r²SCAN predicts that Bi4GaTa13Cs (P4mm, #99) has a volume of the conventional unit cell (19 atoms) of 449.0 Å³.
r2SCAN+D4 predicts that KYTe2O6 (Pnma, #62) has a volume of the conventional unit cell of 686.0 Å³ and a number of atoms in the cell of 40.
r²SCAN predicts that SnGaCa2 (Amm2, #38) has a volume of the conventional unit cell (Z = 2) of 226.7 Å³.
PET-OMat-S (machine-learned potential) predicts that spinel Rh2CuS4 (Fd-3m, #227) has a volume of the conventional unit cell of 957.8 Å³, a number of formula units Z of 8 and a volume per atom of 17.10 Å³.
LDA predicts that WTaS4 (P-6m2) has a volume of the conventional unit cell (Z = 1) of 106.8 Å³.
MEAM (force field) gives MnFe2Co2 (Imm2) a volume of the conventional unit cell of 115.8 Å³, a number of atoms in the cell of 10 and a volume per atom of 11.58 Å³.
vdW-DF-C09 gives WIn2BiO8 (Cmmm) a volume of the conventional unit cell of 319.4 Å³, a number of atoms in the cell of 24 and a volume per atom of 13.31 Å³.
r²SCAN predicts that SnRu (P63/mmc, #194) has a volume of the conventional unit cell (Z = 2) of 78.31 Å³.